Computed values

## chalcopyrite magnesium silicon arsenide [I$\bar{4}$2d], CB electrons
r2SCAN with spin–orbit coupling results
highest power factor normalised by the relaxation time at 300 K: 7.4 ×10¹⁰ W/(m K² s)
highest power factor normalised by the relaxation time at 600 K: 26 ×10¹⁰ W/(m K² s)
highest power factor normalised by the relaxation time at 900 K: 53 ×10¹⁰ W/(m K² s)

## rhombohedral germanium monoarsenide [R3m]
r2SCAN+rVV10 results
incompressibility: 36 GPa